DFT results

LiGeO2F in P21/m / r2SCAN+rVV10 / unit-cell volume (Z = 10) 438.0 Å³ / volume per atom 8.760 Å³
kotulskite (PdTe) in P63/mmc / MS2 / conventional cell volume (4 atoms) 83.68 Å³
orthorhombic SrCaAg₂Cu₂Si₄ in C222 / r2SCAN / conventional cell volume 363.9 Å³ / number of formula units Z 2 / volume per atom 18.20 Å³
orthorhombic Sr₂Nb₂O₇ in Cmc2₁ / HSE06 / cell volume (44 atoms) 610.1 Å³ / volume per atom 13.87 Å³